{"compound": "Al3GaAs4", "space_group": "Cm", "method": "PBEsol+D3", "conventional cell volume (16 atoms) [Å³]": 366.6}
{"compound": "YTe3", "space_group": "No. 63", "method": "vdW-DF-cx", "unit cell volume (16 atoms) [Å³]": 466.7}
{"compound": "BaGeTeO6", "space_group": "No. 188", "method": "DFT (r2SCAN)", "cell volume V (18 atoms) [Å³]": 263.9}
{"compound": "LaAgZnAl2", "space_group": "I-4m2", "method": "PET-MAD-S 1.6 (machine-learned potential)", "cell volume [Å³]": 204.8, "number of atoms in the cell": 10}
{"compound": "GaMgTlI2Br4", "space_group": "No. 5", "method": "DFT (PBEsol)", "unit-cell volume [Å³]": 599.9, "number of atoms in the cell": 18}
{"compound": "RuTaO4", "space_group": "No. 65", "method": "AM05", "remark": "doubtful", "unit-cell volume (Z = 2) [Å³]": 132.9, "volume per atom [Å³]": 11.07}
{"compound": "Pd9Y2Ca", "space_group": "No. 123", "method": "DFT (r2SCAN)", "conventional cell volume (12 atoms) [Å³]": 205.9}
{"compound": "NbHf2Si", "space_group": "No. 123", "method": "DFT (LDA)", "unit cell volume (Z = 1) [Å³]": 70.14}
{"compound": "Al4GaInN2P4", "space_group": "No. 8", "method": "DFT (r2SCAN)", "volume of the conventional unit cell (24 atoms) [Å³]": 420.3, "volume per atom [Å³]": 17.51}
{"compound": "LiHf3N4", "space_group": "I4/mmm", "method": "DFT (r2SCAN)", "cell volume (Z = 2) [Å³]": 177.9}
{"compound": "Hf7Sr2O16", "space_group": "No. 148", "method": "DFT (r2SCAN)", "volume of the unit cell (hexagonal axes, Z = 3) [Å³]": 939.0, "volume per atom [Å³]": 12.52}
{"compound": "NaHg", "space_group": "Cmcm", "method": "DFT (PBE)", "cell volume V (16 atoms) [Å³]": 424.6}